{"formula": "TaBO4 (tantalum borate)", "sg": "No. 141", "case": "temperature: 300", "xc": "PBEsol", "largest principal value of the PBEsol BTE lattice thermal conductivity tensor at room temperature [W m⁻¹ K⁻¹]": 52.13, "κ_l,avg (300 K, isotopically pure, BTE, PBEsol) [W m⁻¹ K⁻¹]": 46.32, "four-phonon scattering fraction for heat-carrying phonons at room temperature (BTE, PBEsol) [%]": 2.0, "Λ_50 (PBEsol phonon BTE, 300 K) [nm]": 198.2, "PBEsol lattice thermal conductivity κ_a at room temperature from the Peierls–Boltzmann equation [W m⁻¹ K⁻¹]": 43.20, "lattice thermal conductivity along the b axis at room temperature from the Boltzmann transport equation with PBEsol [W m⁻¹ K⁻¹]": 43.20}
{"formula": "half-Heusler LaPdBi", "case": "temperature: 300", "xc": "PBEsol", "largest principal value of the PBEsol BTE lattice thermal conductivity tensor at room temperature [W m⁻¹ K⁻¹]": 3.52, "κ_l,avg (300 K, isotopically pure, BTE, PBEsol) [W m⁻¹ K⁻¹]": 3.56, "four-phonon scattering fraction for heat-carrying phonons at room temperature (BTE, PBEsol) [%]": 12.5, "Λ_50 (PBEsol phonon BTE, 300 K) [nm]": 21.7, "PBEsol lattice thermal conductivity κ_a at room temperature from the Peierls–Boltzmann equation [W m⁻¹ K⁻¹]": 3.52, "lattice thermal conductivity along the b axis at room temperature from the Boltzmann transport equation with PBEsol [W m⁻¹ K⁻¹]": 3.52}